DFT results

With r2SCAN+rVV10, we obtain for Cs3AcV2S8 (P-3m1, trigonal) a field gradient Vzz (Ac) of -10.9 ×10²¹ V/m², a field gradient's asymmetry (Ac) of 0.00, a field gradient Vzz (V) of -2.69 ×10²¹ V/m², a field gradient's asymmetry (V) of 0.00, a quadrupole coupling size (V) of 3.38 MHz and a highest NQR line (V) of 0.725 MHz. With r²SCAN, we obtain for KBaScF6 (P-31c) a field gradient Vzz (F) of 2.72 ×10²¹ V/m² and a field gradient's asymmetry (F) of 0.43. With r²SCAN, we obtain for MgFe4B4 (P4_2/n, tetragonal) a field gradient Vzz (Mg) of 2.61 ×10²¹ V/m², a field gradient's asymmetry (Mg) of 0.00, a quadrupole coupling size (Mg) of 12.6 MHz, a highest NQR line (Mg) of 3.77 MHz, a field gradient Vzz (Fe) of 6.25 ×10²¹ V/m² and a field gradient's asymmetry (Fe) of 0.57. Calculations on CaNiRuB2 (I-4m2, tetragonal) with r²SCAN yield a field gradient Vzz (Ca) of -3.42 ×10²¹ V/m², a field gradient's asymmetry (Ca) of 0.00, a quadrupole coupling size (Ca) of 3.37 MHz, a highest NQR line (Ca) of 0.723 MHz, a field gradient Vzz (Ni) of 2.25 ×10²¹ V/m² and a field gradient's asymmetry (Ni) of 0.00. With r2SCAN+U, we obtain for NaCrP2O7 (P21/c) a field gradient Vzz (Na) of -1.14 ×10²¹ V/m², a field gradient's asymmetry (Na) of 0.31, a quadrupole coupling size (Na) of 2.87 MHz, a highest NQR line (Na) of 1.46 MHz, a field gradient Vzz (Cr) of 0.41 ×10²¹ V/m² and a field gradient's asymmetry (Cr) of 0.24. Calculations on Mg4P6ON12 (I-43m, cubic) with r²SCAN yield a field gradient Vzz (Mg) of -1.62 ×10²¹ V/m², a field gradient's asymmetry (Mg) of 0.00, a quadrupole coupling size (Mg) of 7.77 MHz, a highest NQR line (Mg) of 2.33 MHz, a field gradient Vzz (P) of -0.99 ×10²¹ V/m² and a field gradient's asymmetry (P) of 0.00. With r2SCAN+rVV10, we obtain for C12H12N2Te2 (P-1, triclinic) a field gradient Vzz (N) of -8.60 ×10²¹ V/m², a field gradient's asymmetry (N) of 0.13, a quadrupole coupling size (N) of 4.25 MHz, a highest NQR line (N) of 3.33 MHz, a field gradient Vzz (Te) of -84.6 ×10²¹ V/m² and a field gradient's asymmetry (Te) of 0.59. Calculations on Ir4Sn3Ge (Pm, monoclinic) with r²SCAN yield a field gradient Vzz (Ge) of 4.92 ×10²¹ V/m², a field gradient's asymmetry (Ge) of 0.10, a quadrupole coupling size (Ge) of 23.3 MHz and a highest NQR line (Ge) of 3.88 MHz. Calculations on RbBeUS4 (P2_1/m, monoclinic) with r²SCAN yield a field gradient Vzz (Rb) of 3.06 ×10²¹ V/m², a field gradient's asymmetry (Rb) of 0.77, a quadrupole coupling size (Rb) of 9.87 MHz, a highest NQR line (Rb) of 5.39 MHz, a field gradient Vzz (Be) of -0.086 ×10²¹ V/m² and a field gradient's asymmetry (Be) of 0.39. Calculations on Pd6AuZn (P4/mmm) with r²SCAN yield a field gradient Vzz (Zn) of -0.39 ×10²¹ V/m², a field gradient's asymmetry (Zn) of 0.00, a quadrupole coupling size (Zn) of 1.15 MHz and a highest NQR line (Zn) of 0.344 MHz. Calculations on YMg2Ni (Cmcm, orthorhombic) with r²SCAN yield a field gradient Vzz (Y) of 5.39 ×10²¹ V/m², a field gradient's asymmetry (Y) of 0.10, a field gradient Vzz (Mg) of -1.01 ×10²¹ V/m², a field gradient's asymmetry (Mg) of 0.52, a quadrupole coupling size (Mg) of 4.87 MHz and a highest NQR line (Mg) of 1.39 MHz. Calculations on Ta2Co3P (P6_3/mmc, hexagonal) with r²SCAN yield a field gradient Vzz (Ta) of -16.1 ×10²¹ V/m², a field gradient's asymmetry (Ta) of 0.00, a quadrupole coupling size (Ta) of 1230 MHz, a highest NQR line (Ta) of 264 MHz, a field gradient Vzz (Co) of 1.12 ×10²¹ V/m² and a field gradient's asymmetry (Co) of 0.53.